{"formula": "Mg2AlCr3S8", "sg": "R-3m", "case": "transition: Néel", "xc": "HSE06 fit to orders, Monte Carlo", "T_N (HSE06, fit to magnetic configurations) [K]": 93}
{"formula": "monoclinic manganese iron osmium fluoride Mn₂Fe₂OsF₁₅", "sg": "No. 15", "case": "transition: Néel", "xc": "HSE06 fit to orders, Monte Carlo", "T_N (HSE06, fit to magnetic configurations) [K]": 263}